Ba3SrN2F2 (Cm) / DFT (r2SCAN) / unit-cell volume 349.6 Å³ / number of formula units Z 2
Li1 O4 Rb1 Se1 (F-43m) / LAK / unit-cell volume (Z = 4) 521.3 Å³
Mn13 Pd7 Si1 (Imm2) / DFT (r2SCAN) / unit-cell volume (42 atoms) 612.8 Å³
Ag3 Ba1 (R-3m) / DFT (r2SCAN) / unit-cell volume (hexagonal axes) 328.4 Å³ / number of formula units Z 3 / volume per atom 27.37 Å³
wurtzite CdSe (P63mc) / DFT (LDA) / unit-cell volume (Z = 2) 110.2 Å³
Al1 Nb1 Ru2 (P4/mmm) / SevenNet-0 (machine-learned potential) / unit-cell volume 59.20 Å³ / number of formula units Z 1 / volume per atom 14.80 Å³
MgZnCl4 (C2/m) / PBEsol+D3 / unit-cell volume 248.2 Å³ / number of formula units Z 2 / volume per atom 20.68 Å³
Np1 Pd2 Si2 (I4/mmm) / PET-OMat-S (machine-learned potential) / unit-cell volume 171.4 Å³ / number of formula units Z 2
Ga1 H6 Li3 (C2/m) / DFT (r2SCAN) (remark: doubtful) / unit-cell volume 168.5 Å³ / number of formula units Z 2
As1 Co1 Zr1 (F-43m) / RPBE / unit-cell volume 203.1 Å³ / number of formula units Z 4 / volume per atom 16.92 Å³
K2LiVAs2 (Ibam) / r²SCAN+rVV10 / unit-cell volume (Z = 4) 587.3 Å³
Mg4AsSe2Cl (I4/mmm) / hybrid DFT (HSE06) / unit-cell volume (Z = 2) 330.8 Å³ / volume per atom 20.68 Å³
Co4S3OCl4 (P3m1) / rVV10 / unit-cell volume 202.4 Å³ / number of atoms in the cell 12
Hf1 Ni5 P2 (Immm) / DFT (r2SCAN) / unit-cell volume 192.5 Å³ / number of formula units Z 2 / volume per atom 12.03 Å³
P2 Sc1 Y1 (P4/mmm) / vdW-DF3-opt1 / unit-cell volume (4 atoms) 81.39 Å³
Rh3AsP (I212121) / PET-MAD-S 1.6 (machine-learned potential) / unit-cell volume (20 atoms) 293.8 Å³ / volume per atom 14.69 Å³
Hf2 Lu2 O5 Se2 (I4/mmm) / MACE-MPA-0 (machine-learned potential) / unit-cell volume 372.8 Å³ / number of formula units Z 2 / volume per atom 16.94 Å³
Cu2 Pd1 Sn4 (R-3m) / DFT (r2SCAN) / unit-cell volume (hexagonal axes) 428.1 Å³ / number of atoms in the cell 21
Au4 Ga3 La1 (P4/mmm) / hybrid DFT (HSE06) / unit-cell volume (Z = 1) 161.7 Å³
Ga2 Ge1 Na2 S6 (Fdd2) / SCAN / unit-cell volume 2066 Å³ / number of formula units Z 8
Nb1 S1 Se5 Ta1 W1 (Cm) / PBE+D3(BJ) / unit-cell volume (18 atoms) 364.8 Å³
N2 Ru1 Sr2 (I4/mmm) / DFT (LDA) / unit-cell volume (Z = 2) 179.7 Å³
Ni1 O10 P2 V2 (P2_1/c) / r²SCAN+U / unit-cell volume (30 atoms) 336.9 Å³
B6 Na1 Ni12 (R-3m) / DFT-PBE / unit-cell volume (hexagonal axes, Z = 3) 579.7 Å³